orthorhombic LaAl4 (#74); DFT (r2SCAN); plasma frequency: 3.92 eV; rms Fermi velocity: 6.15 ×10⁵ m/s; resistivity times mean free path: 21.6 ×10⁻¹⁶ Ω m²; lowest plasma frequency: 2.95 eV; highest plasma frequency: 5.13 eV; resistivity times mean free path along best axis: 13.9 ×10⁻¹⁶ Ω m²
Sc3InO (Cm); DFT (r2SCAN); magnetisation: 0.039 T; spin polarisation at Fermi level: -21 %
monoclinic BaZnCoF6 (#15); r²SCAN+U; shear modulus: 21.2 GPa; Young's modulus: 57.3 GPa; Poisson ratio: 0.35; density: 4.46 g/cm³; hydrostatic bulk modulus: 65.2 GPa; universal anisotropy index: 1.7
CaFe2ScN3 (P-4m2); DFT (r2SCAN); volume: 13.2 Å³ per atom
orthorhombic LuSc2InGaN5 (#44); SevenNet-0+D3(BJ) (machine-learned potential) (remark: doubtful: the cell and its end members may not have kept one structure); energy of mixing from Sc3InGaN5 and Lu3InGaN5 in the Imm2 structure: 7.881 meV/atom
tetragonal BaLa2ZnO5 (#140), F_O, crystallographic site 4c, frac. coords. [0, 0, 0]; r²SCAN with HSE06 band edges; transition level above valence band (+1/0): 4.64 eV; transition level below conduction band (+1/0): 0.01 eV
tetragonal Sr2Fe2OS2F2 (#139); r²SCAN shifted to the HSE06 gap; refractive index at long wavelengths: 2.07; electronic permittivity: 4.30; refractive index at 589 nm: 2.15; birefringence at long wavelengths: 0.185; birefringence at 589 nm: 0.235; Abbe number: 18
monoclinic RbCu3S2 (#12), electrons in the conduction band; r²SCAN + spin-orbit coupling (remark: The undoped crystal's own electrons and holes change the coefficient by 10 μV/K or more up to 10¹⁸ per cm³ at 900 K, and the second set's often at heavier doping and lower temperature too. Those values hang on the gap, and on giving electrons and holes the same relaxation time. r2SCAN usually makes a gap too narrow. HSE06 gives these bands a gap of 1.54 eV); highest power factor over relaxation time (with a coefficient of at least 100 microvolt per K, 600 K): 5.8 ×10¹⁰ W/(m K² s); highest power factor over relaxation time (with a coefficient of at least 100 microvolt per K, 900 K): 14 ×10¹⁰ W/(m K² s)
rhombohedral YCd2AsO6 (#146); DFT (PBEsol); elastic Debye temperature: 474.5 K
monoclinic Sc4SnBiTe2 (#10); r²SCAN+rVV10; calculated band gap with spin-orbit coupling: 0.00 eV
tetragonal ZnBr2 (#142), Cu_Zn; r²SCAN+rVV10 with HSE06 band edges; zero phonon line (electron capture at charge 0): 2.45 eV; relaxation energy (electron capture at charge 0): 0.34 eV; mean phonon energy (electron capture at charge 0): 22 meV; lower bound on the Huang Rhys factor (electron capture at charge 0): 15.5; classical barrier to nonradiative capture (electron capture at charge 0): 3.29 eV; emission peak if radiative (electron capture at charge 0): 2.11 eV
triclinic Na3LiH4S4 (#1); HSE06+BSE; binding energy of the lowest direct exciton: 1.099 eV; energy of the lowest bright exciton: 3.345 eV; refractive index at 589 nm with excitons: 1.907
monoclinic AuAsF6 (#15); DFT (r2SCAN); hole mass (along b): 11 m_e; hole mass (at 11° from [10−1]): 12 m_e; hole mass (at 12° from [101]): 31 m_e
rhombohedral Li2InBiCl6 (#148); hybrid DFT (HSE06); calculated band gap: 3.64 eV
MgTe1−xSex (x = 0.889) (#216), substitutionally disordered alloy; r²SCAN+rVV10; mean nearest neighbour distances (Mg–Te): 2.75 Å; mean nearest neighbour distances (Mg–Se): 2.57 Å
monoclinic Cu2CoSiO5 (#12); r²SCAN+U and HSE06; strongest infrared line: 933 cm-1; strongest infrared line's intensity: 847 km/mol; total infrared intensity: 5361 km/mol; highest polar longitudinal frequency: 1006 cm-1
Zr2RuGa3 (P63/mmc), (10-10) surface; DFT (r2SCAN); work function: 3.63 eV
orthorhombic MgZnNI (#62); DFT (r2SCAN); mean phonon frequency (Mg): 243 cm-1; mean phonon frequency (Zn): 167 cm-1; mean phonon frequency (N): 538 cm-1; mean phonon frequency (I): 79 cm-1
tetragonal Ag2BeGeS4 (#82), mobile holes (h⁺); r²SCAN + spin-orbit coupling; highest power factor over relaxation time (300 K): 38 ×10¹⁰ W/(m K² s); highest power factor over relaxation time (600 K): 54 ×10¹⁰ W/(m K² s); highest power factor over relaxation time (900 K): 57 ×10¹⁰ W/(m K² s)
CaTaB4 (P6/mmm); DFT (r2SCAN); resistivity times mean free path along worst axis: 20.3 ×10⁻¹⁶ Ω m²
monoclinic Cu3SnP7 (#11); r²SCAN, without spin-orbit coupling, averaged at 300 K, over all directions; mean hole mass: 0.57 mₑ
monoclinic Rh3Pt5 (#5), V_Pt^0 (next to 6 Pt and 6 Rh), 32-atom host supercell; DFT (r2SCAN); density of states within about 0.4 eV of the Fermi level: 1.475 states/eV per atom
cubic Ag6MnGeS8 (#216); DFT (r2SCAN); plasma frequency: 1.80 eV; rms Fermi velocity: 2.34 ×10⁵ m/s; resistivity times mean free path: 37.7 ×10⁻¹⁶ Ω m²; spin polarisation of current: 43 %
monoclinic ScSeS (#12), 300 K; DFT (r2SCAN); median speed (heat carriers along the best direction): 2.2 km/s; median lifetime (heat carriers along the best direction): 11 ps